{"formula": "Zr3Pt2NiSi3", "sg": "Imm2, #44", "xc": "TASK", "theoretical bandgap energy [eV]": 1.20}
{"formula": "CsCuNpSe3", "sg": "Cmcm, #63", "xc": "HSE06", "theoretical bandgap energy [eV]": 1.83}